With DFT-r2SCAN, we obtain for Al3ReO8 (space group Cmmm) a total magnetic moment of 0.00 μB per formula unit.

Calculations on Ba2Pd3Tl (space group #166) with DFT-r2SCAN yield a total spin moment per formula unit of 0.00 μB.